Al0.492Rh0.508 [Fm-3m, No. 225], randomly mixed alloy
functional: DFT-r2SCAN
formation energy per atom: -0.67 eV atom⁻¹

AuCuGa2Se4 [I-42m]
functional: r²SCAN+SOC
formation energy per atom: -0.45 eV atom⁻¹

YCrPaO6 [P312]
functional: DFT-r2SCAN
formation energy per atom: -3.17 eV atom⁻¹

PdSe2 [P63/mmc, No. 194]
functional: optPBE-vdW
formation energy per atom: -0.02 eV atom⁻¹

Fe13Ni3 [Amm2]
functional: DFT-r2SCAN
formation energy per atom: -0.04 eV atom⁻¹

RbPb2Br5 [I4/mcm, No. 140]
functional: r²SCAN+rVV10, corrected for spin-orbit coupling
formation energy per atom: -1.25 eV atom⁻¹

AgCu2MnSe4 [Aem2, No. 39]
functional: MACE-MPA-0 (machine-learned potential)
formation energy per atom: -0.22 eV atom⁻¹

TaNb2Ga [P42/mmc, No. 131]
functional: DFT-r2SCAN
formation energy per atom: -0.20 eV atom⁻¹

NaFeO2 [Pna21]
functional: revPBE+D3
formation energy per atom: -1.49 eV atom⁻¹
experiment: formation enthalpy -698.3 kJ/mol, or -1.809 eV/atom (orthorhombic, 298 K)

Ba3Sr5Cu4Co4O24 [Cm, No. 8]
functional: r²SCAN+U
formation energy per atom: -1.71 eV atom⁻¹

rhombohedral NaNbO3 [R3c, No. 161]
functional: DFT-r2SCAN
formation energy per atom: -2.74 eV atom⁻¹
experiment: NaNbO3 (orthorhombic, Pbcm): formation enthalpy -1287 kJ/mol (298 K)

Tl3Y5O12 [P63mc]
functional: DFT-HSE06
formation energy per atom: -2.51 eV atom⁻¹

BaPd2P2 [I4/mmm, No. 139]
functional: DFT-r2SCAN
formation energy per atom: -0.82 eV atom⁻¹

Na3LaNd2Se6 [C2/m, No. 12]
functional: r²SCAN+rVV10
formation energy per atom: -1.98 eV atom⁻¹

Sr9Pb3N2 [P-3m1, No. 164]
functional: DFT-r2SCAN
formation energy per atom: -0.77 eV atom⁻¹

Na2CaPuCl8 [P2/m]
functional: r²SCAN+U
formation energy per atom: -2.20 eV atom⁻¹

BaLa2O3 [P-3m1, No. 164]
functional: DFT-PBEsol
formation energy per atom: -2.84 eV atom⁻¹

LaLuSe3 [Pnma, No. 62]
functional: MACE-MPA-0+D3(BJ) (machine-learned potential)
formation energy per atom: -2.01 eV atom⁻¹

α-Zn2V2O7
functional: DFT-r2SCAN
formation energy per atom: -2.24 eV atom⁻¹

Zr2Se3S3 [Pm, No. 6]
functional: r²SCAN+rVV10
formation energy per atom: -1.31 eV atom⁻¹

Li2Si [R-3m, No. 166]
functional: DFT-r2SCAN
formation energy per atom: -0.23 eV atom⁻¹

Y2Zr2GaSb [I4mm, No. 107]
functional: DFT-r2SCAN
formation energy per atom: -0.72 eV atom⁻¹

SrNiZn11 [C2/m, No. 12]
functional: DFT-r2SCAN
formation energy per atom: -0.16 eV atom⁻¹

Co3FeS8 [R-3, No. 148]
functional: DFT-r2SCAN
formation energy per atom: -0.46 eV atom⁻¹